{"compound": "trigonal NiFeTe", "space_group": "P3̄m1", "method": "r²SCAN+rVV10", "layer thickness between outermost nuclei [Å]": 4.55, "layer strain when freed [%]": 0.0, "layer spacing in the crystal [Å]": 7.66, "shortest contact between layers [Å]": 3.86}
{"compound": "cubic SrCaPtAg", "space_group": "F4̄3m", "method": "r2SCAN", "absorption of a small sphere in water (400 to 700 nm) [μm²/μm³]": 27, "absorption of a small sphere in water (700 to 1350 nm) [μm²/μm³]": 8.9}